Computed values

Formula & Symmetry & System & Functional & Result \\
\hline
Ti₃Al₅ & P4/mmm & - & r2SCAN & unscreened Drude plasma energy 2.81 eV; smallest principal value of unscreened ħω_p 2.31 eV; lowest-energy plasmon 16.67 eV; localized surface plasmon resonance quality factor −ε_1/ε_2 at 633 nm 0.00; opaque-surface solar absorptance α_sol 42 %; luminous transmittance T_lum for a 10 nm thin film 22 % \\
SnPbGe₃Si₃ & Pm & -0.8% biaxial strain in the (001) plane & PBEsol0 & atomic volume 23.9 A^3/atom \\